Simulation summary

* CaCdO6WZn [R3]: DFT-PBEsol unit cell volume (hexagonal axes, Z = 3) 375.5 Å³
* AlAs3GaIn [P3m1]: DFT-PBE cell volume (Z = 1) 153.6 Å³, volume per atom 25.60 Å³